{"formula": "CsSb2S4", "sg": "P-1", "case": "p-type carriers", "xc": "HSE06+SOC", "maximum power factor per unit relaxation time (PF/τ) for Seebeck magnitudes ≥ 100 μV/K at 300 K [×10¹⁰ W/(m K² s)]": 8.6}
{"formula": "Tl2CdSnTe4", "sg": "I-42m", "case": "p-type carriers", "xc": "r2SCAN+SOC", "remark": "The undoped crystal's own electrons and holes change the coefficient by 10 μV/K or more up to 10¹⁸ per cm³ at 600 K and up to 10¹⁹ at 900 K, and the second set's often at heavier doping and lower temperature too. Those values, of which some even have their sign reversed, hang on the gap, and on giving electrons and holes the same relaxation time. r2SCAN usually makes a gap too narrow. HSE06 gives these bands a gap of 0.68 eV", "maximum power factor per unit relaxation time (PF/τ) for Seebeck magnitudes ≥ 100 μV/K at 300 K [×10¹⁰ W/(m K² s)]": 3.3, "maximum power factor per unit relaxation time (PF/τ) for Seebeck magnitudes ≥ 100 μV/K at 600 K [×10¹⁰ W/(m K² s)]": 8.2, "maximum power factor per unit relaxation time (PF/τ) for Seebeck magnitudes ≥ 100 μV/K at 900 K [×10¹⁰ W/(m K² s)]": 16}
{"formula": "BaLaGaS4", "sg": "P21/m", "case": "electron carriers", "xc": "r2SCAN+SOC", "maximum S²σ/τ at 300 K [×10¹⁰ W/(m K² s)]": 3.5, "maximum S²σ/τ at 600 K [×10¹⁰ W/(m K² s)]": 9.5, "maximum S²σ/τ at 900 K [×10¹⁰ W/(m K² s)]": 16}
{"formula": "pyrite-type cadmium peroxide", "case": "p-type carriers", "xc": "HSE06+SOC", "maximum power factor per unit relaxation time (PF/τ) for Seebeck magnitudes ≥ 100 μV/K at 300 K [×10¹⁰ W/(m K² s)]": 17}
{"formula": "Be2GeSiP4", "sg": "I-4", "case": "electron carriers", "xc": "HSE06+SOC", "maximum power factor per unit relaxation time (PF/τ) for Seebeck magnitudes ≥ 100 μV/K at 300 K [×10¹⁰ W/(m K² s)]": 2.3, "maximum power factor per unit relaxation time (PF/τ) for Seebeck magnitudes ≥ 100 μV/K at 600 K [×10¹⁰ W/(m K² s)]": 24}
{"formula": "Cu2BeGeTe4", "sg": "I-4", "case": "p-type carriers", "xc": "HSE06+SOC", "maximum S²σ/τ at 300 K [×10¹⁰ W/(m K² s)]": 5.0, "maximum S²σ/τ at 600 K [×10¹⁰ W/(m K² s)]": 17, "maximum S²σ/τ at 900 K [×10¹⁰ W/(m K² s)]": 34}
{"formula": "Ba3ZnO4", "sg": "R-3c", "case": "electron carriers", "xc": "r2SCAN+SOC", "maximum S²σ/τ at 300 K [×10¹⁰ W/(m K² s)]": 8.7, "maximum S²σ/τ at 600 K [×10¹⁰ W/(m K² s)]": 21, "maximum S²σ/τ at 900 K [×10¹⁰ W/(m K² s)]": 33}
{"formula": "Ta2W2O11", "sg": "R-3m", "case": "electron carriers", "xc": "HSE06+SOC", "maximum power factor per unit relaxation time (PF/τ) for Seebeck magnitudes ≥ 100 μV/K at 600 K [×10¹⁰ W/(m K² s)]": 11}
{"formula": "InGeTe3", "sg": "P-31m", "case": "p-type carriers", "xc": "r2SCAN+SOC", "remark": "The undoped crystal's own electrons and holes change the coefficient by 10 μV/K or more up to 10¹⁸ per cm³ at 600 K and up to 10¹⁹ at 900 K, and the second set's often at heavier doping and lower temperature too. Those values, of which some even have their sign reversed, hang on the gap, and on giving electrons and holes the same relaxation time. r2SCAN usually makes a gap too narrow. HSE06 gives these bands a gap of 0.78 eV", "maximum S²σ/τ at 300 K [×10¹⁰ W/(m K² s)]": 15, "maximum S²σ/τ at 600 K [×10¹⁰ W/(m K² s)]": 35, "maximum S²σ/τ at 900 K [×10¹⁰ W/(m K² s)]": 49}
{"formula": "Nb2Rh2InSb", "sg": "I-42d", "case": "electrons", "xc": "r2SCAN+SOC", "remark": "The undoped crystal's own electrons and holes change the coefficient by 10 μV/K or more up to 10¹⁸ per cm³ at 600 K and up to 10¹⁹ at 900 K, and the second set's often at heavier doping and lower temperature too. Those values hang on the gap, and on giving electrons and holes the same relaxation time. HSE06 gives these bands a gap of 0.82 eV", "maximum S²σ/τ at 300 K [×10¹⁰ W/(m K² s)]": 7.7, "maximum S²σ/τ at 600 K [×10¹⁰ W/(m K² s)]": 19, "maximum S²σ/τ at 900 K [×10¹⁰ W/(m K² s)]": 29}
{"formula": "AlSiSe3", "sg": "P-31m", "case": "electron carriers", "xc": "r2SCAN+SOC", "maximum S²σ/τ at 300 K [×10¹⁰ W/(m K² s)]": 17, "maximum S²σ/τ at 600 K [×10¹⁰ W/(m K² s)]": 52, "maximum S²σ/τ at 900 K [×10¹⁰ W/(m K² s)]": 85}
{"formula": "SrAl2(PO4)2F2", "sg": "P212121", "case": "holes", "xc": "r2SCAN+SOC", "remark": "The holes are so heavy that they may hop rather than move in bands, which the calculation assumes", "maximum S²σ/τ at 300 K [×10¹⁰ W/(m K² s)]": 6.3, "maximum S²σ/τ at 600 K [×10¹⁰ W/(m K² s)]": 9.7, "maximum S²σ/τ at 900 K [×10¹⁰ W/(m K² s)]": 10}
{"formula": "cubic antiperovskite Ca3PN", "case": "electron carriers", "xc": "HSE06+SOC", "maximum S²σ/τ at 300 K [×10¹⁰ W/(m K² s)]": 5.5, "maximum S²σ/τ at 600 K [×10¹⁰ W/(m K² s)]": 15, "maximum S²σ/τ at 900 K [×10¹⁰ W/(m K² s)]": 28}
{"formula": "RbNa2BO3", "sg": "Pmmn", "case": "holes", "xc": "r2SCAN+SOC", "maximum S²σ/τ at 300 K [×10¹⁰ W/(m K² s)]": 9.8, "maximum S²σ/τ at 600 K [×10¹⁰ W/(m K² s)]": 21, "maximum S²σ/τ at 900 K [×10¹⁰ W/(m K² s)]": 24}
{"formula": "MgSnSb2", "sg": "I-42d", "case": "electron carriers", "xc": "r2SCAN+SOC", "remark": "The undoped crystal's own electrons and holes change the coefficient by 10 μV/K or more up to 10¹⁸ per cm³ at 900 K, and the second set's often at heavier doping and lower temperature too. Those values hang on the gap, and on giving electrons and holes the same relaxation time. r2SCAN usually makes a gap too narrow. HSE06 gives these bands a gap of 0.85 eV", "maximum S²σ/τ at 300 K [×10¹⁰ W/(m K² s)]": 15, "maximum S²σ/τ at 600 K [×10¹⁰ W/(m K² s)]": 43, "maximum S²σ/τ at 900 K [×10¹⁰ W/(m K² s)]": 65}
{"formula": "magnesium scandium sulfide", "sg": "Fd-3m", "case": "p-type carriers", "xc": "HSE06+SOC", "maximum S²σ/τ at 300 K [×10¹⁰ W/(m K² s)]": 12, "maximum S²σ/τ at 600 K [×10¹⁰ W/(m K² s)]": 35, "maximum S²σ/τ at 900 K [×10¹⁰ W/(m K² s)]": 55}